DFT results

crystal  symmetry  theory  remark  result
CoCuAl  P3m1, trigonal  DFT-LDA  another spin order may be lower  magnetic moment per formula unit 1.19 μB
GaSiO3  C2/c  r2SCAN+rVV10  -  net moment 0.00 μB/formula unit
ZnCoSe2  P-4m2, tetragonal  DFT-LDA  -  total spin moment 0.00 μB/formula unit
Nb5V2  I4/mmm  GGA-PBEsol  -  net moment per formula unit 0.00 μB
Sc2Fe3Si5  P4/mnc, tetragonal  r²SCAN  the magnetic order is undecided  net moment 0.00 μB/formula unit
BiSc4Te3  I4/mmm  r2SCAN+rVV10  -  magnetic moment 0.00 μB per formula unit
Ni18Co5O24  P-3m1, trigonal  r2SCAN+U  the magnetic order is undecided  total magnetic moment 1.00 μB per formula unit
K3CeCr2O8  Cm, monoclinic  r2SCAN+U  -  magnetic moment per formula unit 3.00 μB
RhNi3  Pm-3m, cubic  HSEsol  -  total magnetic moment per formula unit 4.10 μB
perovskite HgTiO3  R-3c, rhombohedral  r²SCAN  -  magnetic moment 0.00 μB/formula unit
LaCuSiH  P4/nmm  r²SCAN  -  total magnetic moment per formula unit 0.00 μB
VReB2  Amm2, orthorhombic  r²SCAN  -  magnetic moment 0.00 μB per formula unit
Ti4TaB4N3  P-3m1, trigonal  GGA-PBEsol  -  magnetic moment per formula unit 0.00 μB
Li2IrMoO6  R-3  DFT-LDA  another spin order may be lower  net magnetic moment 0.76 μB/formula unit
VCl3  C2/m  GGA-PBEsol  another spin order may be lower  total magnetic moment 2.0 μB per formula unit
TaNb2SnH  Ama2, orthorhombic  r²SCAN  -  magnetic moment per formula unit 0.00 μB
Ta8WRe3Au12  P4/mmm  r²SCAN  -  net moment per formula unit 0.00 μB
Hg4S3  C2, monoclinic  HSE06+D3  -  net magnetic moment 0.00 μB per formula unit
Sr2ZnO2Cl2  I4/mmm, tetragonal  r2SCAN+rVV10  -  net magnetic moment 0.00 μB/formula unit
Mo2CoB2  P4/mbm, tetragonal  r²SCAN  -  magnetic moment 0.00 μB per formula unit
Mg3P2  P-3m1, trigonal  HSE  -  net magnetic moment 0.00 μB per formula unit
SrV2O4  Cmcm, orthorhombic  optPBE-vdW  another spin order may be lower  total magnetic moment 3.84 μB/formula unit
Y3Co2Ni  P4/mmm, tetragonal  mBEEF  -  magnetic moment per formula unit 1.21 μB
RbPb2  Imma  r²SCAN  -  net moment 0.00 μB/formula unit